| crystal | space group | theory | remark | energy of mixing from Li2O and Li2S in the Fm-3m structure [meV/atom] |
|---|---|---|---|---|
| Li8 O3 S1 | Pm-3m | LDA | doubtful: it includes the strain energy of another functional's geometry | 112.5 |